[r2SCAN+rVV10] RbPb3Cl7 (C2/m): effective hole mass parallel to b = 1.1 m_0, hole effective mass mh* at 7° to the [101] axis = 1.4 m_0, hole effective mass mh* at 7° to the [10−1] axis = 4.8 m_0
[r2SCAN+rVV10] KZrPS5 (C2/m, #12): effective hole mass parallel to b = 1.9 m_0, hole eff. mass (27° from c) = 5.2 m_0, hole effective mass mh* at 14° to the [101] axis = 7.4 m_0
[r²SCAN] Na3Li3HgCl8 (R-3m, #166): basal-plane hole effective mass = 2.1 m_0, hole effective mass along the c axis = 3.6 m_0
[r2SCAN+U] Mg2MnNb2O8 (C2/c, #15): hole effective mass along the c axis = 8.1 m_0, effective hole mass parallel to b = 37 m_0